DFT-r2SCAN run on ordered W0.75Mo0.25Fe2 (P3m1) finished: W 5d electron count per atom (filled states) = 5.1, occupied W 5d band center relative to the Fermi level = -2.64 eV, Mo 4d electron count per atom (filled states) = 5.4, occupied Mo 4d band center relative to the Fermi level = -2.48 eV, Fe 3d electron count per atom (filled states) = 6.7, occupied Fe 3d band center relative to the Fermi level = -2.83 eV
DFT-r2SCAN run on Si3Ti5 (I4/mcm) finished: Ti RMS displacement per axis at 298 K = 0.067 Å, Si RMS displacement per axis at 298 K = 0.067 Å